First-principles data

Within r2SCAN+rVV10, monoclinic C6H4F2 (P2_1/c) is found to have a computed E_gap of 4.61 eV. Within r2SCAN+rVV10, rhombohedral BaSrPtGe (R3m) is found to have a minimum Pt–Ge interatomic distance of 2.55 Å, a minimum Sr–Ge interatomic distance of 3.21 Å and a minimum Ba–Pt interatomic distance of 3.32 Å. Hg2SO4 (P2/c) was studied in r2SCAN+rVV10, where its average on-site force constant of Hg equals 131 N/m, its average on-site force constant of S equals 1143 N/m and its average on-site force constant of O equals 342 N/m. hexagonal SrCu3S3 (P6_3/m) was studied in r2SCAN, where its volume per atom equals 21.1 Å³ per atom. a film of hexagonal CrSb(10-10) on trigonal CaMg2N2(10-11) was studied in r2SCAN+rVV10 (remark: this method failed a lab check: work of separation), where its work of separation equals 1.08 J/m2. Within DD-RSH-CAM, a B atom occupying an O lattice site (BO) in cubic Sc2O3 is found to have a photoluminescence linewidth at 300 K for recombination of a valence-band hole with the defect in charge state +2 of 0.65 eV. A neutral missing Zr atom (VZr) (site 1 of 3) in orthorhombic YZr5Zn6 (Immm) (24-site supercell) was studied in r2SCAN+SOC, where its DOS near EF (about ±0.4 eV) equals 0.756 states/eV per atom. BaLaAlO4 (I4mm) was studied in PBEsol, where its volume per atom equals 13.3 Å³ per atom. Fr2RaP2O6 (R-3m) was studied in r2SCAN, where its m* of holes parallel to the (001) plane equals 2.1 m_0 and its effective mass of holes in the c direction equals 1.4 m_0. tetragonal Ca4Ni3In16 (P4/mmm) was studied in r2SCAN, where its minimum Ni–In interatomic distance equals 2.55 Å, its In–In nearest-neighbor distance equals 2.90 Å and its minimum Ca–In interatomic distance equals 3.27 Å. Within r2SCAN+D3(BJ)-ATM, orthorhombic CaO2 (Pna2_1) ((001) in-plane biaxial strain of -1%) is found to have a static εr of 8.5. Within r2SCAN, orthorhombic BaSiO3 (P2_12_12_1) is found to have a Froehlich coupling parameter of the electron polaron of 3.62, an e⁻ polaron binding energy of 149 meV, an electron polaron effective mass of 0.99 m_0, a dimensionless Fröhlich hole–phonon coupling constant of 17.4 and an averaged LO-phonon energy ELO of 39 meV. Within mBEEF, orthorhombic FeRuIr6 (Cmmm) (remark: not the ground state) is found to have a computed E_gap of 0.00 eV. Holes in tetragonal ordered CuIn0.5Al0.5Se2 (I-42m) was studied in HSE06+SOC, where its thermopower at 300 K for a doping level of 1e+18 cm⁻³ equals 511 μV/K, its thermopower at 300 K for a doping level of 1e+19 cm⁻³ equals 320 μV/K, its thermopower at 300 K for a doping level of 1e+20 cm⁻³ equals 155 μV/K and its thermopower at 300 K for a doping level of 1e+21 cm⁻³ equals 61 μV/K. CsAgMnBr4 (P21/m) was studied in HSE06, where its computed minimum direct band gap equals 3.84 eV. Within r2SCAN+U, cubic Ba2NiPtO6 (Fm-3m) is found to have a formation energy per atom of -1.79 eV atom⁻¹. a (110)-oriented cubic SrCaTiNbO6 surface (F-43m) was studied in r2SCAN, where its work function equals 2.81 eV. MnSn(BO3)2 (R-3) (at 300 K) was studied in r2SCAN+U, where its lattice contribution to the thermal conductivity along a within one grain of size 100 nm equals 7.9 W/m-K, its phonon thermal conductivity in the b direction inside one 100 nm grain equals 7.9 W/m-K and its lattice thermal conductivity κL of an individual 100 nm crystallite along the c axis equals 4.5 W/m-K. Within r2SCAN+rVV10 with HSE06 band edges, tetragonal Nb3Si2(100) deposited on hexagonal MgMoN2(0001) (remark: this method failed a lab check: a barrier's change between two metals on one substrate) is found to have an n-type Schottky barrier of 1.09 eV and a p-type Schottky barrier of 0.19 eV. Sc as a dilute alloying solute in θ-CuAl2 was studied in r2SCAN (remark: it replaces Al), where its solution enthalpy at the solid solubility limit equals 1.19 eV and its solute-induced volume change equals 7.5 Å³ per solute atom. Within PBEsol, CoPdAg2In (P3m1) (+0.8% biaxial strain in the (0001) plane) is found to have a net spin moment of 0.38 μ_B/atom. KYP4O12 (P21) was studied in r2SCAN (remark: signs depend on the cell's orientation), where its piezoelectric coefficient e14 equals -0.12 C/m², its piezoelectric coefficient e16 equals 0.06 C/m², its piezoelectric coefficient e21 equals -0.11 C/m², its piezoelectric coefficient e22 equals -0.35 C/m², its piezoelectric coefficient e23 equals 0.12 C/m² and its piezoelectric coefficient e25 equals -0.21 C/m². N-type carriers in monoclinic As2TeSe2 (C2/m) was studied in r2SCAN+SOC (remark: The undoped crystal's own electrons and holes change the coefficient by 10 μV/K or more up to 10¹⁹ per cm³ at 900 K, and the second set's often at heavier doping and lower temperature too. Those values hang on the gap, and on giving electrons and holes the same relaxation time. r2SCAN usually makes a gap too narrow. HSE06 gives these bands a gap of 0.91 eV), where its thermopower at 300 K for a doping level of 1e+18 cm⁻³ equals -404 μV/K, its thermopower at 300 K for a doping level of 1e+19 cm⁻³ equals -211 μV/K, its thermopower at 300 K for a doping level of 1e+20 cm⁻³ equals -66 μV/K and its thermopower at 300 K for a doping level of 1e+21 cm⁻³ equals -40 μV/K. Within r2SCAN+U, monoclinic CuNiGe2O6 (C2/c) is found to have an energy above hull (E_hull) of 48 meV atom⁻¹ and a ρ of 5.53 g/cm³.